Calculations on orthorhombic MnCoGe with r2SCAN yield an average energy of a set of vacancies of 1.27 eV.